Computed values

## Zn5In2S8 (I-4m2)
PBEsol results
conventional cell volume (Z = 2): 633.7 Å³